With r²SCAN+U, we obtain for TiCoY2O6 in P21/c a unit cell volume (Z = 2) of 227.8 Å³.
With GGA-PBEsol, we obtain for cubic BP a unit cell volume of 92.38 Å³ and a number of atoms in the cell of 8.
Calculations on Y6BSe3S2 in C2/m with r²SCAN yield a unit cell volume of 538.1 Å³, a number of atoms in the cell of 24 and a volume per atom of 22.42 Å³.
With r²SCAN+rVV10, we obtain for Pt4SiBi2 in P4/nmm a unit cell volume (14 atoms) of 286.7 Å³.
With r²SCAN, we obtain for AuAg2F in R3m a unit cell volume (hexagonal axes) of 185.4 Å³ and a number of atoms in the cell of 12.
With SG4, we obtain for MgSnSeTe in P63mc a unit cell volume (8 atoms) of 241.2 Å³ and a volume per atom of 30.15 Å³.
With GGA-PBE, we obtain for MgSr2Sb2 in Ibam a unit cell volume (20 atoms) of 686.6 Å³.
Calculations on Ni3CuTi12 in I4/mmm with r²SCAN yield a unit cell volume (Z = 2) of 488.5 Å³ and a volume per atom of 15.27 Å³.